Computed values

compound  symmetry  theory  result
Ca2PdO3  Immm  MACE-MPA-0 (machine-learned potential)  volume of the unit cell (Z = 2) 161.5 Å³
wurtzite AlN  #186  SevenNet-0+D3(BJ) (machine-learned potential)  volume of the conventional unit cell (4 atoms) 41.58 Å³
GeSb2Se7  P-1  r2SCAN+rVV10  unit cell volume 1195 Å³; number of atoms in the cell 40
LaCu2  #191  r2SCAN  conventional cell volume (Z = 1) 61.80 Å³
Sc2InHf2N3  P63/mmc  r2SCAN  unit cell volume 227.2 Å³; number of atoms in the cell 16
LiH2OCl  Cmcm  PBE  unit cell volume (Z = 8) 460.6 Å³; volume per atom 11.51 Å³
Zn2ScNO2  #36  HSE06  volume of the conventional unit cell 300.8 Å³; number of formula units Z 4
Hf3TiS8  #115  PBE  conventional cell volume 240.2 Å³; number of formula units Z 1
GaZr2CS2  #164  r2SCAN  volume of the unit cell 104.0 Å³; number of formula units Z 1
CaNi2SiP  #107  r2SCAN  cell volume (Z = 2) 145.3 Å³
MnPt6Ni5  #71  PBEsol  unit cell volume 310.8 Å³; number of formula units Z 2
LaCdAl2  #63  r2SCAN  conventional cell volume (Z = 4) 383.7 Å³
rock-salt HfN  Fm-3m  LDA  volume of the unit cell 88.96 Å³; number of atoms in the cell 8
half-Heusler NbFeBi  -  BLYP  volume of the conventional unit cell (Z = 4) 236.9 Å³; volume per atom 19.74 Å³
RuCuGa  #107  PBEsol  volume of the unit cell (6 atoms) 77.52 Å³
BaSnS3  #194  PBEsol  unit-cell volume 251.5 Å³; number of formula units Z 2